Computed values

tetragonal Zn₂HgCdSe₄ in P4̄2m, #111 by GLLB-SC => hole mass (harmonic mean over directions) 0.173 m_e